DFT results

Task: estimate the DFT (r2SCAN) result for V₂SiO₅ (Fddd, No. 70).
Answer: total spin moment 0.00 μB per formula unit

Task: estimate the DFT (r2SCAN) result for Zr5Sn3O (P63/mcm).
Answer: total spin moment 0.00 μB per formula unit

Task: estimate the DFT (r2SCAN) result for ScHf₅N₆ (C2/m, No. 12).
Answer: total spin moment 0.00 μB per formula unit

Q: What does MS2 give for BaV₆O₁₁ (P6₃/mmc, No. 194)?
A: The total spin moment is 10.00 μB per formula unit.

Task: estimate the DFT (r2SCAN) result for Ti₅Si₂C₃ (R3̄m, No. 166).
Answer: total spin moment 0.00 μB per formula unit

Q: What does DFT (PBEsol) give for MnCr6Al5 (Cmmm) (remark: doubtful; another spin order may be lower)?
A: The total spin moment is 12.69 μB per formula unit.

Task: estimate the r2SCAN+rVV10 result for PdAl₂O₄ (P2₁/c, No. 14).
Answer: total spin moment 0.00 μB per formula unit

Task: estimate the r2SCAN+rVV10 result for MgAuInS₂ (C2/m, No. 12).
Answer: total spin moment 0.00 μB per formula unit

Task: estimate the r2SCAN+U result for TiNbO₄ (P2₁/c, No. 14).
Answer: total spin moment 0.00 μB per formula unit

Task: estimate the r2SCAN+rVV10 result for CoTiW₂S₆ (P6₃/mcm, No. 193).
Answer: total spin moment 0.00 μB per formula unit

Task: estimate the DFT (r2SCAN) result for Ra2Sc2O5 (Pbam).
Answer: total spin moment 0.00 μB per formula unit

Task: estimate the DFT (PBEsol) result for TiAlSe₃ (Pnma, No. 62) (remark: other calculations of this phase find no net moment).
Answer: total spin moment 0.99 μB per formula unit

Task: estimate the DFT (r2SCAN) result for FeCo₄Ga₅ (P4/mmm, No. 123).
Answer: total spin moment 0.00 μB per formula unit

Q: What does DFT (r2SCAN) give for Mg₃Zr₅ (Pmm2, No. 25)?
A: The total spin moment is 0.00 μB per formula unit.

Q: What does r2SCANh give for MnPSe₃ (R3̄, No. 148) (remark: in its own antiferromagnetic order)?
A: The total spin moment is 0.00 μB per formula unit.

Q: What does DFT (r2SCAN) give for CsSc₈Ge₄N₃ (P4/mmm, No. 123)?
A: The total spin moment is 0.00 μB per formula unit.

Task: estimate the DFT (r2SCAN) result for HfAl2 (Fd-3m).
Answer: total spin moment 0.00 μB per formula unit

Task: estimate the DFT (PBE) result for MgHfO₃ (Pnma, No. 62).
Answer: total spin moment 0.00 μB per formula unit

Q: What does DFT (LDA) give for inverse spinel CuFe₂O₄ (Imma, No. 74)?
A: The total spin moment is 2.25 μB per formula unit.

Task: estimate the rSCAN result for BaSrLaRuO₆ (R3, No. 146) (remark: not the ground state).
Answer: total spin moment 3.0 μB per formula unit

Q: What does hybrid DFT (HSE06) give for NaNO (C2/m, No. 12)?
A: The total spin moment is 0.00 μB per formula unit.

Q: What does HSE03 give for MgNbCo₂ (Fm3̄m, No. 225) (remark: other calculations of this phase find no net moment)?
A: The total spin moment is 2.77 μB per formula unit.

Task: estimate the r2SCAN+rVV10 result for Ca₃Bi₂O (Cmcm, No. 63).
Answer: total spin moment 0.00 μB per formula unit

Task: estimate the DFT (r2SCAN) result for Sr2Al2C2O (R-3m).
Answer: total spin moment 0.00 μB per formula unit